DFT results

## Ti2Mo6Al (#12)
r2SCAN meta-GGA results
permittivity at 633 nm (ε1): 0.41
permittivity at 633 nm (ε2): 32